Computed values

According to PBEsol, Mg3Se2SnTe2 [R3m] has a ΔEf of -0.83 eV atom⁻¹.

At the PBEsol+D3(BJ) level, C16H11ITe [P1] (remark: doubtful: it includes the strain energy of another functional's geometry) shows a ΔEf of 0.09 eV atom⁻¹.

At the r2SCAN level, Cs3AgSi4 [Pmmn] shows a ΔEf of -0.14 eV atom⁻¹.

According to vdW-DF2, BiMn2O5 [Pbam] has a ΔEf of -1.89 eV atom⁻¹.

At the r2SCAN level, CoNiRh2 [I-4m2] shows a ΔEf of 0.02 eV atom⁻¹.

According to r2SCAN, Co2LiNi5 [Fmm2] has a ΔEf of 0.02 eV atom⁻¹.

At the r2SCAN+U+rVV10 level, VO(SO4)·6H2O [P-1] shows a ΔEf of -1.33 eV atom⁻¹.

At the PBEsol level, CrCsO8S2 [P-3] shows a ΔEf of -1.77 eV atom⁻¹.